DFT results

Calculations on FePtSi2 (space group Pmn2_1) with r2SCAN (remark: not an altermagnet) yield a degree of spin polarisation of a current flowing in the best direction of 0.00 %, a maximum altermagnetic spin splitting of 0.00 eV and a mean altermagnetic spin-splitting energy ⟨ΔE⟩ of 0.000 eV. With r2SCAN+U, we obtain for CuB2O4 (space group I-42d) (remark: not an altermagnet, but too close in energy to one to be ranked) a degree of spin polarisation of a current flowing in the best direction of 0.00 %, a maximum altermagnetic spin splitting of 0.00 eV and a mean altermagnetic spin-splitting energy ⟨ΔE⟩ of 0.000 eV.